DFT results

Zn₇S₄Se₃ [R3m, no. 160], R3m configuration, 14% heteroatomic pairs
functional: PET-MAD-S 1.6 (machine-learned potential)
volume: 20.9 Å³ per atom

Ag₂Sc₂TeSe₃ [Fmm2, no. 42]
functional: GGA-PBEsol
hole mass (harmonic mean over directions): 0.756 m_e
shear modulus (Hill average): 6.20 GPa
Young's modulus (Hill average): 17.88 GPa
Poisson's ratio (Hill average): 0.443
longitudinal speed of sound in a polycrystal: 3.487 km/s

TiSn₂S₄Se₂ [C2/m, no. 12], two-dimensional crystal, 2-layer stack
functional: PBE+D3(BJ)
cleavage energy: 0.39 J/m²

rocksalt InN, uniaxial strain ε = -0.8% along [001]
functional: MACE-MPA-0 (machine-learned potential)
lowest optical phonon at the zone centre (negative if imaginary): 199.3 cm⁻¹

Mn₂Zn₄As₂Te₃ [I4̄m2, no. 119], double counting: following, kelvin: 600
functional: PBEsol+DMFT at 600 K
magnetic ions' share of the states at the poorer edge of the gap by DMFT, taken as 0 if there is no gap or a wide band sets it: 21 %

Mg₇Au [Im3̄m, no. 229]
functional: r²SCAN
density: 3.73 g/cm³
energy above competing phases: 101 meV/atom
cohesive energy: 2.04 eV/atom
states at Fermi level: 0.30 per eV per atom

sulvanite-type Cu₃VSe₄, keeping the Cu₃NbSe₄ lattice
functional: GGA-PBEsol
mean distance to the nearest neighbour: 2.370 Å
mean distance from the V site to its 4 nearest neighbours: 2.351 Å

TbCuO₂ [P6₃/mmc, no. 194]
functional: r²SCAN
density: 6.80 g/cm³
energy above competing phases: 21 meV/atom

delafossite CuAlO₂ [R3̄m, no. 166]
functional: GGA-PBEsol
shear modulus (Hill average): 82.48 GPa
Young's modulus (Hill average): 215.0 GPa
highest zone-centre vibration of the computed cell: 753.7 cm⁻¹
Poisson's ratio (Hill average): 0.303
longitudinal speed of sound in a polycrystal: 7.553 km/s
transverse speed of sound in a polycrystal: 4.012 km/s

BaBiTeS₂ [C2, no. 5]
functional: HSE
theoretical least direct gap: 0.32 eV

CuAu-ordered GaAlAs₂ [P4̄m2, no. 115]
functional: HSE
theoretical band gap: 1.84 eV

CoSc₇Cl₁₂ [R3̄, no. 148]
functional: r²SCAN
magnetic moment: 0.00 μB per atom